With r2SCAN meta-GGA, we obtain for ε-Ti₂N (P4₂/mnm) an unscreened plasma frequency ωp from the r²SCAN functional of 3.94 eV, an electrical resistivity of a square nanowire 8 nm wide at room temperature (r2SCAN) of 18.5 uOhm cm, a ρph(77 K) from Ziman's formula with r2SCAN of 1.48 uOhm cm, a temperature coefficient of the phonon-limited resistivity at room temperature of 0.45 % per K, a Drude mean free time of electrons at room temperature from the r2SCAN functional of 13.6 fs and a ρ_max/ρ_min over crystal directions in r2SCAN of 2.91. Calculations on GeSi₃ (P3m1) (-1.5% strain along the [0001] axis, no transverse cell relaxation) with r2SCAN meta-GGA yield a mean nearest-neighbor separation of 2.354 Å, a smallest first-neighbour distance of germanium of 2.374 Å and a longest Ge–X distance (X = first-shell neighbor) of 2.389 Å. With r²SCAN+rVV10, we obtain for Na₄SrAs₂ (R3̄m) a magnetic moment of 0.00 μB per atom. Calculations on La₃MnO₃NTe (P4/nmm) with r2SCAN meta-GGA yield a D_calc of 6.26 g/cm³, an energy above the lowest-energy combination of other phases of 61 meV/atom, a crystal binding energy relative to isolated atoms of 6.08 eV atom⁻¹ and a DOS(EF) of 0.05 per eV per atom.